Within DFT-PBE, CsFe2In9 (space group Cmmm) is found to have a magnetic moment of 0.00 μB/formula unit. Within DFT-r2SCAN, Ba3Mn2FeO9 (space group P3m1) (remark: another spin order may be lower) is found to have a magnetic moment of 4.00 μB/formula unit. Sr₂EuNbO₆ (space group P2₁/c) was studied in DFT-r2SCAN, where its magnetic moment equals 6.0 μB/formula unit. V2CoNi9 (space group P4/mmm) was studied in DFT-r2SCAN, where its magnetic moment equals 0.00 μB/formula unit. Cd₅TeSe₄ (space group Imm2) was studied in r2SCAN+rVV10, where its magnetic moment equals 0.00 μB/formula unit. SrScZrAs₃ (space group P2₁/m) was studied in DFT-r2SCAN, where its magnetic moment equals 0.00 μB/formula unit. Within r2SCAN+rVV10, V₅Se₈ (space group C2/m) is found to have a magnetic moment of 0.00 μB/formula unit. Within DFT-PBE, YCrB₄ (space group Pbam) is found to have a magnetic moment of 0.00 μB/formula unit. Within DFT-PBEsol, Ba₆AgS₅ (space group P3̄m1) is found to have a magnetic moment of 0.00 μB/formula unit. Pd₃CoAg₂ (space group P4/mmm) was studied in DFT-r2SCAN (remark: another spin order may be lower), where its magnetic moment equals 2.77 μB/formula unit. MnRh2 (space group C2/m) was studied in BEEF-vdW (remark: not the ground state), where its magnetic moment equals 3.22 μB/formula unit. Within DFT (LDA), Cs₄Al₃F₁₃ (space group P4/mmm) is found to have a magnetic moment of 0.00 μB/formula unit. ThMgAl₄₄Si₁₄ (space group P4) was studied in DFT-r2SCAN, where its magnetic moment equals 0.00 μB/formula unit. Na₅Fe₂OsO₈ (space group P1̄) was studied in DFT-r2SCAN, where its magnetic moment equals 7.00 μB/formula unit. B20 manganese silicide (space group P2₁3) was studied in revTPSS, where its magnetic moment equals 1.0 μB/formula unit. Within DFT (LDA), MnPt₂CoB₂ (space group Cm) (remark: another spin order may be lower) is found to have a magnetic moment of 3.55 μB/formula unit. Na₂CeCoF₈ (space group P2/m) was studied in r2SCAN+U, where its magnetic moment equals 0.00 μB/formula unit. Within DFT-r2SCAN, Fe₂CoB₂ (space group P4/mbm) is found to have a magnetic moment of 6.23 μB/formula unit. Pt₂Ag₅H₄ (space group P4/mmm) was studied in r2SCAN+D4, where its magnetic moment equals 0.00 μB/formula unit. CsPbBiF₆ (space group P3m1) was studied in PBE0, where its magnetic moment equals 0.00 μB/formula unit. Within BEEF-vdW, Heusler Ni2VSn (space group Fm-3m) (remark: in its own antiferromagnetic order) is found to have a magnetic moment of 0.00 μB/formula unit. SrNd₂Te₄ (space group P2/m) was studied in r2SCAN+rVV10 (remark: 4f moments left out), where its magnetic moment equals 0.00 μB/formula unit. MnCo₂Ni₁₂ (space group C2/m) was studied in DFT-r2SCAN (remark: another spin order may be lower), where its magnetic moment equals 15.49 μB/formula unit. Within DFT-r2SCAN, LiIrTeO₆ (space group P3̄1c) is found to have a magnetic moment of 0.00 μB/formula unit.